Formula  Symmetry  Case  Theory  Remark  Result
Mn2Pd8S  No. 71  -  r2SCAN  -  electrons per atom (filled shells, Mn 3d) 5.4; band centre from the Fermi level (filled shells, Mn 3d) -2.98 eV; electrons per atom (filled shells, Pd 4d) 9.3; band centre from the Fermi level (filled shells, Pd 4d) -2.78 eV; electrons per atom (filled shells, S 3p) 4.3; band centre from the Fermi level (filled shells, S 3p) -6.14 eV
CaTi8S16  No. 164  -  r2SCAN+rVV10  -  exfoliation energy 23.8 meV/Å²; exfoliation energy 38 meV/atom; layer states at Fermi level 0.45 per eV per atom; layer work function 5.60 eV; layer thickness between outermost nuclei 9.65 Å
YSc2N3  P-3m1  electrons  HSE06 with spin–orbit coupling  -  Seebeck coefficient at 900 K (doping 1e+18 per cm³) -541 μV/K; Seebeck coefficient at 900 K (doping 1e+19 per cm³) -396 μV/K; Seebeck coefficient at 900 K (doping 1e+20 per cm³) -207 μV/K; Seebeck coefficient at 900 K (doping 1e+21 per cm³) -68 μV/K
In6IrCl10  No. 2  -  r2SCAN+rVV10  -  mean Bader basin volume (In) 19.1 Å³; mean Bader basin volume (Ir) 26.2 Å³; mean Bader basin volume (Cl) 31.4 Å³
Zr2N2Se  No. 194  for T = 300 K  r2SCAN  -  lattice thermal conductivity within one 100 nm grain (a) 14 W/(m K); lattice thermal conductivity within one 100 nm grain (b) 14 W/(m K); lattice thermal conductivity within one 100 nm grain (c) 7.7 W/(m K)
film of PtSi on Si(111), with C segregation  -  -  r2SCAN  -  interface energy 0.90 J/m²
Na2GeN2  No. 139  -  PBEsol  -  bulk modulus 40 GPa
Ba2Cu2RhF12  No. 2  -  r2SCAN  -  log moment slope with log volume 0.02; hydrostatic bulk modulus 62.7 GPa
hexagonal Ho(OH)3  -  hole carriers  r2SCAN with spin–orbit coupling  -  Seebeck coefficient at 900 K (doping 1e+18 per cm³) 715 μV/K; Seebeck coefficient at 900 K (doping 1e+19 per cm³) 517 μV/K; Seebeck coefficient at 900 K (doping 1e+20 per cm³) 324 μV/K; Seebeck coefficient at 900 K (doping 1e+21 per cm³) 159 μV/K
glassy Si0.5La0.31Zr0.19OxNy (N/(N+O) = 0.39)  -  -  r2SCAN  a learned potential made the glass  static dielectric constant 15.505
C14H8ClCuN5O4  No. 9  -  r2SCAN+rVV10  -  volume 10.7 Å³ per atom
Cu2IrO5  No. 2  -  r2SCAN  -  magnetic moment 0.00 μB per atom
Na4MgSi2Se6  No. 5  -  r2SCAN  -  distance to the next valence band 0.10 eV
SrLaCuGaO5  Cm  -  r2SCAN  -  shear modulus 56.5 GPa; Young's modulus 147 GPa; Poisson ratio 0.30; density 5.99 g/cm³; hydrostatic bulk modulus 123 GPa; universal anisotropy index 0.17
CoPd5Si2  No. 11  double counting: fixed, bands: r2scan, kelvin: 600  r2SCAN+DMFT at 600 K with a fixed double counting  -  magnetic ions' share of the states at the poorer edge of the gap by DMFT, taken as 0 if there is no gap or a wide band sets it 0.00 %
Zr3Rh2PdZnIn2  Amm2  -  r2SCAN  -  quadrupole coupling size (In) 139 MHz; highest NQR line (In) 22.3 MHz
Ti5TaN6  C2/m  (010) surface, 13.5 Å film  r2SCAN+D3(BJ)-ATM+SOC  doubtful: it includes the strain energy of another functional's geometry  surface energy 3.06 J/m²
YB4(001)/Ta3Al2C(100) junction  -  -  r2SCAN+rVV10  -  work of separation 4.02 J/m²; shortest distance across 1.63 Å; contact potential 0.31 eV
CaSc2S3  P-3m1  (10-12) surface, ending in ScS over CaS  r2SCAN  -  tensile surface stress averaged over directions 1.6 N/m
Ba4Mg6F19  No. 197  -  r2SCAN  -  mean Bader basin volume (Ba) 25.9 Å³; mean Bader basin volume (Mg) 4.4 Å³; mean Bader basin volume (F) 15.4 Å³
ZnGa5Al4  No. 79  -  r2SCAN  -  field gradient Vzz (Zn) 0.84 ×10²¹ V/m²; field gradient's asymmetry (Zn) 0.00; quadrupole coupling size (Zn) 2.48 MHz; highest NQR line (Zn) 0.743 MHz; field gradient Vzz (Al) -1.40 ×10²¹ V/m²; field gradient's asymmetry (Al) 0.54
CoPt2Cu  No. 47  -  r2SCAN  -  magnetisation 0.59 T; spin polarisation at Fermi level -43 %
Ni5Pt4Cu  C2/m  -  r2SCAN  -  elastic constant (C46) 8.9 GPa
WSe2(0001)/MgBr2(0001) junction  -  -  r2SCAN+rVV10  -  work of separation 0.22 J/m²; shortest distance across 3.65 Å; interface dipole 0.09 eV
VSbO5  No. 129  -  HSE06+D3  -  lowest optical phonon at the zone centre (negative if imaginary) -77.79 cm⁻¹
Al2SiSe  I-42d  -  r2SCAN  -  largest longitudinal e 0.23 C/m²; largest longitudinal d 2.5 pC/N; largest shear d 4.7 pC/N; size of hydrostatic d 0.0 pC/N; largest longitudinal g 24.1 mV m/N; largest thickness coupling k2 0.4 %
Al6P5As  No. 21  ε_[010] = +1.6%, uniaxial  GFN1-xTB (tight binding)  -  volume 21.6 Å³ per atom
CaNa2Se2  No. 164  -  r2SCAN  -  density 3.159 g/cm³; mean distance to the nearest neighbour 2.862 Å; lattice constant a 4.493 Å; lattice constant c 7.335 Å; mean distance from the Na site to its 7 nearest neighbours 3.017 Å
Y3GeTeSe  No. 5  -  r2SCAN  -  density of states within about 0.4 eV of the Fermi level 0.313 states/eV per atom; highest zone-centre vibration of the computed cell 212.7 cm⁻¹; energy of mixing from Y3GeTe2 and Y3GeSe2 in the Immm structure 19.24 meV/atom
PtHfS4  No. 166  -  r2SCAN+rVV10  -  formation energy -1.11 eV per atom
Ag2GeO3  No. 19  (120) surface  r2SCAN  -  surface energy 0.57 J/m²
Ti2VAu  No. 40  -  r2SCAN  -  volume 15.9 Å³ per atom